{"compound": "B1 Ir1 Ru2 Zr1", "space_group": "#123", "system": "99Ru Mössbauer parameters", "method": "r²SCAN", "Ru IS vs. Ru metal [mm/s]": -0.27, "e²qQ for Ru [mm/s]": -0.35, "ruthenium electric field gradient (Vzz) [×10²¹ V/m²]": -4.48, "η of the EFG at Ru": 0.97}
{"compound": "Cu1 Hf1 Pt1 Ru1", "space_group": "#47", "system": "99Ru Mössbauer parameters", "method": "r²SCAN", "Ru IS vs. Ru metal [mm/s]": -0.29, "e²qQ for Ru [mm/s]": -0.49, "ruthenium electric field gradient (Vzz) [×10²¹ V/m²]": -6.29, "η of the EFG at Ru": 0.62}